First-principles data

At the r²SCAN+rVV10 level, Cs3TlO2 (Pmmn, orthorhombic) shows a mean Bader atomic volume of cesium of 37.0 Å^3, a mean Bader atomic volume of thallium of 39.9 Å^3 and a mean Bader atomic volume of oxygen of 17.1 Å^3.
At the r2SCAN meta-GGA level, Rh2WGa (P4/mmm, tetragonal) shows a mean Bader atomic volume of rhodium of 15.7 Å^3, a mean Bader atomic volume of tungsten of 14.0 Å^3 and a mean Bader atomic volume of gallium of 10.8 Å^3.
At the r2SCAN meta-GGA level, Mg5Ag4In4 (I4/m, tetragonal) shows a mean Bader atomic volume of magnesium of 8.0 Å^3, a mean Bader atomic volume of silver of 31.8 Å^3 and a mean Bader atomic volume of indium of 27.5 Å^3.
According to r2SCAN meta-GGA, La2Pt (Pnma, orthorhombic) has a mean Bader atomic volume of lanthanum of 25.4 Å^3 and a mean Bader atomic volume of platinum of 36.0 Å^3.